Simulation summary

Hg1 Li2 Sn1 Te4 (I-42m, #121) was studied in AMSET without the carriers' screening of phonons (r2SCAN's bands fitted to HSE06's, with spin-orbit coupling), where its AMSET-calculated hole mobility μ_h at 600 K equals 14 cm2/V·s, its peak thermoelectric power factor (PF) for holes calculated with AMSET at 600 K equals 8.7 μW/(cm K²), its p-type Seebeck coefficient S (10¹⁹ cm⁻³, 600 K, AMSET) equals 375 uV/K, its peak p-type ZT at 600 K with an assumed lattice thermal conductivity equals 0.37, its hole mobility μ_h at 600 K along the second-highest-mobility axis (AMSET) equals 15 cm2/V·s and its polar optical phonon scattering rate of holes in the pure crystal at 600 K equals 173.6 per ps.